Formula, Symmetry, Method, Result
CuRhSb6, C2/m, r2SCAN+rVV10, volume of the unit cell 812.8 Å³; number of atoms in the cell 32
In3Pt2, C2/m, PET-OMat-S (machine-learned potential), volume of the unit cell (Z = 2) 208.4 Å³
HgCd2S2Te, P3m1, PBEsol+D3, volume of the conventional unit cell 164.9 Å³; number of formula units Z 1; volume per atom 27.49 Å³
HfTl2O2F2, Cmmm, HSE06, conventional cell volume 272.6 Å³; number of formula units Z 2